Simulation summary

We ran r2SCAN on HgBiP (P3m1) and found that its bandwidth of hyperbolic dispersion is 0.00 eV, its C* value in CIELAB colour space is 2, its lightness in CIE L*a*b* colour space is 85, its a* is -2, its CIE b* is 0.0 and its lowest plasma energy ħω_p over all polarisations is 4.09 eV.
We ran r2SCAN on Ca5In6Al9 (R-3m) and found that its bandwidth of hyperbolic dispersion is 0.00 eV, its C* value in CIELAB colour space is 1, its lightness in CIE L*a*b* colour space is 92, its a* is -1, its CIE b* is 1 and its lowest plasma energy ħω_p over all polarisations is 5.07 eV.
We ran r2SCAN on Li3Sc2Al15 (R-3m, No. 166) and found that its bandwidth of hyperbolic dispersion is 0.00 eV, its C* value in CIELAB colour space is 1, its lightness in CIE L*a*b* colour space is 88, its a* is -1, its CIE b* is -1 and its lowest plasma energy ħω_p over all polarisations is 5.07 eV.
When InGe2Te3 (Immm, No. 71) is calculated with r2SCAN, the bandwidth of hyperbolic dispersion is 0.00 eV, the C* value in CIELAB colour space is 3, the lightness in CIE L*a*b* colour space is 87.5, the a* is 3, the CIE b* is -2 and the lowest plasma energy ħω_p over all polarisations is 3.80 eV.
When Sc3Sb2Se (Immm, No. 71) is calculated with r²SCAN+rVV10, the bandwidth of hyperbolic dispersion is 0.00 eV, the C* value in CIELAB colour space is 1, the lightness in CIE L*a*b* colour space is 68.7, the a* is 0.00, the CIE b* is -1 and the lowest plasma energy ħω_p over all polarisations is 3.57 eV.
When Nd2CoAl4Ge2 (I4/mmm, No. 139) is calculated with r2SCAN, the bandwidth of hyperbolic dispersion is 0.16 eV, the C* value in CIELAB colour space is 3, the lightness in CIE L*a*b* colour space is 72, the a* is 3, the CIE b* is 0.0 and the lowest plasma energy ħω_p over all polarisations is 1.44 eV.
We ran r2SCAN on Li2BaY4Te6 (P3m1, No. 156) and found that its bandwidth of hyperbolic dispersion is 0.00 eV, its C* value in CIELAB colour space is 13, its lightness in CIE L*a*b* colour space is 42, its a* is 7, its CIE b* is -10 and its lowest plasma energy ħω_p over all polarisations is 0.56 eV.
We ran r2SCAN on Ti2InN MAX phase and found that its bandwidth of hyperbolic dispersion is 0.00 eV, its C* value in CIELAB colour space is 5, its lightness in CIE L*a*b* colour space is 79, its a* is -4, its CIE b* is 4 and its lowest plasma energy ħω_p over all polarisations is 3.36 eV.
When NaBeB4 (Cmcm, No. 63) is calculated with r2SCAN, the bandwidth of hyperbolic dispersion is 1.27 eV, the C* value in CIELAB colour space is 18, the lightness in CIE L*a*b* colour space is 76, the a* is 0.00, the CIE b* is 18 and the lowest plasma energy ħω_p over all polarisations is 1.88 eV.
When Hf3AlC2 MAX phase is calculated with r2SCAN, the bandwidth of hyperbolic dispersion is 0.00 eV, the C* value in CIELAB colour space is 1, the lightness in CIE L*a*b* colour space is 73, the a* is 0.00, the CIE b* is 1 and the lowest plasma energy ħω_p over all polarisations is 1.89 eV.